HSE06, as a correction to r2SCAN gives the rhombohedral AlAgF6 (01-12) surface (R-3) (atoms: as cut) a surface ionisation energy by HSE06 of 11.71 eV and a surface electron affinity by HSE06 of 8.83 eV.
HSE06, as a correction to r2SCAN+rVV10 predicts that the orthorhombic Sb2Se2S (100) surface (Pnma) has a surface ionisation energy by HSE06 of 5.53 eV and a surface electron affinity by HSE06 of 4.14 eV.
HSE06, as a correction to r2SCAN+rVV10 gives the monoclinic PtCu2Y2Sr2BaO10 (11-1) surface (Cm) a surface ionisation energy by HSE06 of 5.14 eV and a surface electron affinity by HSE06 of 1.62 eV.
HSE06, as a correction to r2SCAN+rVV10 predicts that the (100) surface of CsYZnTe3 (Cmcm) (remark: a learned potential puts a cut that couldn't be used 0.06 J/m² lower) has a surface ionisation energy by HSE06 of 3.94 eV and a surface electron affinity by HSE06 of 1.96 eV.
HSE06, as a correction to r2SCAN+rVV10 gives the (01-12) surface of MgSnF6 (R-3) (atoms: as cut) a surface ionisation energy by HSE06 of 12.51 eV and a surface electron affinity by HSE06 of 4.68 eV.
HSE06, as a correction to r2SCAN+rVV10 predicts that the tetragonal In3AgAs2Te2 (114) surface (P-4m2) has a surface ionisation energy by HSE06 of 5.12 eV and a surface electron affinity by HSE06 of 4.56 eV.
HSE06, with the vacuum from r2SCAN+rVV10 predicts that the triclinic GaTlCl6 (001) surface (P-1) has a surface ionisation energy by HSE06 of 8.95 eV and a surface electron affinity by HSE06 at the most stable face of 7.32 eV.
HSE06, as a correction to r2SCAN+rVV10 predicts that the (001) surface of W3Mo2O15 (P21/m) has a surface ionisation energy by HSE06 of 9.50 eV and a surface electron affinity by HSE06 at the most stable face of 6.90 eV.
HSE06, as a correction to r2SCAN+rVV10 predicts that the monoclinic BiTl2SbTe4 (111) surface (P2/m) (remark: about 0.9 eV more on a face of like energy) has a surface ionisation energy by HSE06 of 4.44 eV and a surface electron affinity by HSE06 at the most stable face of 3.98 eV.